Calculations on GaEu3O6 (space group Cmc21) (at T = 300 K) with DFT-r2SCAN yield an a-axis lattice thermal conductivity of 5.0 W/m·K, a κ_lat (b axis) of 4.3 W/m·K and a lattice part of the thermal conductivity along c of 6.9 W/m·K.